DFT results

HSE predicts that LaLuS3 (Pnma) has a volume of the conventional unit cell of 488.8 Å³, a number of formula units Z of 4 and a volume per atom of 24.44 Å³.
optB86b-vdW predicts that SiGe (Pm) has a volume of the conventional unit cell of 175.3 Å³ and a number of atoms in the cell of 8.